formula  symmetry  theory  net magnetization [T]  electron spin polarisation at ε<sub>F</sub> [%]
V<sub>4</sub>Ru<sub>4</sub>Pt<sub>5</sub>  No. 87  r²SCAN  0.18  10
HfFe<sub>4</sub>P<sub>2</sub>  No. 136  r²SCAN  1.21  -44